Crystal; Space group; Functional; V(300 K) from r2SCAN+U including phonons [Å³/atom]
LiCuO2; I41/amd; r²SCAN+U+rVV10, at 300 K with vibrations; 8.43